formula & symmetry & case & theory & mean outward shift of the defect site's first shell of neighbours [Å] & largest shift of a host atom [Å] \\
\hline
NiSiO$_3$ & C2/c & neutral point defect $\mathrm{V_{Ni}}$ (4-fold site), 40-atom cell & HSE06 & 0.202 & 0.344 \\
Mn$_2$FeAl & F$\bar{4}$3m & neutral point defect $\mathrm{Mn_{Fe}}$, 32-atom cell & r²SCAN & 0.053 & 0.061 \\
LaGa$_3$ & P6$_3$/mmc & neutral point defect $\mathrm{La_{Ga}}$, 24-atom cell & r²SCAN & -0.002 & 0.294 \\
Co$_2$PtNi & I4/mmm & neutral point defect $\mathrm{Pt_{Co}}$, 36-atom cell & r²SCAN & 0.045 & 0.059 \\
GaTaO$_4$ & Pnc2 & neutral point defect $\mathrm{V_{Ga}}$, 24-atom cell & r²SCAN & 0.115 & 0.271 \\
Ba$_2$Ag$_4$SbAs$_3$ & P$\bar{4}$m2 & neutral point defect $\mathrm{V_{Ba}}$, 30-atom cell & r²SCAN & -0.037 & 0.171 \\
FePd$_2$Ni$_5$ & Pbam & neutral point defect $\mathrm{V_{Fe}}$, 32-atom cell & r²SCAN & -0.019 & 0.132 \\
La$_2$Ir$_4$SbAs$_3$ & P$\bar{4}$m2 & neutral point defect $\mathrm{V_{Ir}}$ (site 2 of 3), 30-atom cell & r²SCAN & -0.067 & 0.139 \\
Nb$_3$Rh & Fm$\bar{3}$m & neutral point defect $\mathrm{V_{Rh}}$, 32-atom cell & r²SCAN & -0.050 & 0.050 \\
BaMg2InGa & I4mm & neutral Ba-on-Mg antisite, 25-atom cell & r²SCAN & 0.275 & 0.322 \\